SOGGA predicts that Al6AgBa [P4/mmm, No. 123] (on the lattice of BaAgZn6) has a density of states within about 0.2 eV of the Fermi energy of 0.271 states/eV per atom. vdW-DF2 gives Al2GaNi4Y [R-3m, No. 166] a density of states within about 0.2 eV of the Fermi energy of 0.486 states/eV per atom.